At the HSE06 hybrid DFT level, CdGa$_2$SiN$_4$ (R-3, rhombohedral) shows a theoretical minimum direct band gap of 2.93 eV. According to r2SCAN+rVV10, the thallium scandium indium bromide TlScIn$_2$Br$_6$ (R-3, rhombohedral) has a theoretical minimum direct band gap of 2.75 eV and a theoretical band gap with SOC of 2.64 eV. According to HSE06 hybrid DFT, ZrSe$_2$S (P2$_1$/m, monoclinic) has a theoretical minimum direct band gap of 1.05 eV and a theoretical band gap with SOC of 0.91 eV. At the HSE06 hybrid DFT level, RbNaTe (P4/nmm) shows a theoretical minimum direct band gap of 2.85 eV, a theoretical band gap with SOC of 2.56 eV and a theoretical direct gap E$_g$,dir with spin-orbit coupling included of 2.60 eV.